formula & symmetry & method & remark & result \\
\hline
Ir8Li3ZnGe4 & I4/mmm & PET-OMAD-S (machine-learned potential) & - & unit cell volume 417.9 Å³; number of formula units Z 2 \\
FeB & Pnma & PBEsol & - & unit cell volume (8 atoms) 61.88 Å³ \\
CdSnSiO5 & C2/c & HSE06 & - & unit cell volume (32 atoms) 394.9 Å³; volume per atom 12.34 Å³ \\
Cs2LaLuS4 & P-3m1 & TM & - & unit cell volume (8 atoms) 235.9 Å³ \\
Cs3Na5Te8 & Cm & PET-OMat-S+D3(BJ) (machine-learned potential) & doubtful: the cells may differ in a second way, such as a distortion that only some of them made, so their differences needn't come from the stated change & unit cell volume 1173 Å³; number of formula units Z 2 \\
CoPd & P-6m2 & PBEsol & - & unit cell volume 25.51 Å³; number of atoms in the cell 2 \\
BaMg2S3 & Immm & r²SCAN & - & unit cell volume (Z = 2) 277.8 Å³ \\
Rb5ZnGeBr3 & P4/nmm & r²SCAN & - & unit cell volume 900.2 Å³; number of formula units Z 2 \\